DFT results

Q: What does HSEsol give for MnHgSSe [P3m1] (remark: not the ground state)?
A: The magnetic moment per atom is 1.25 μ_B/atom.